crystal	symmetry	case	theory	remark	result
GaTi4Se4S4	#216	-	r2SCAN	-	magnetization M 0.0 μB per atom
Mg2CoO4	#91	-	HSE06, on the structure from r²SCAN+U	-	electronic part of the relative permittivity (ε_el) 4.54
Pb3S2Se	#71	-	r2SCAN	without LO-TO splitting	highest-frequency Γ mode without LO–TO splitting 202 cm⁻¹
ThOs2Si2	#139	-	r2SCAN	-	C11 327 GPa; C12 150 GPa; C13 121 GPa; C33 287 GPa; C44 104 GPa; C66 136 GPa
Cs3RbRhO4	#8	strained +3.6% in shear between [010] and [100]	mBEEF	-	calculated band gap 1.1 eV
Na2Pb3S4	C2/m	-	r²SCAN+rVV10	-	6s-projected electron count per Pb site in the occupied bands 1.9; normalized first moment of the occupied Pb 6s projected density of states about the VBM -6.83 eV; 6p-projected electron count per Pb site in the occupied bands 1.6; 3p-projected electron count per S site in the occupied bands 4.9; normalized first moment of the occupied S 3p projected density of states about the VBM -1.90 eV
LiFePuO6	#102	-	r2SCAN	-	magnetization M 0.0 μB per atom
Cs2PbHgCl6	#123	ordered P4/mmm structure with 67% unlike-atom pairs	AM05	doubtful: it includes the strain energy of another functional's geometry	relative energy E_rel (reference: Fm-3m ordering) 5.565 meV atom⁻¹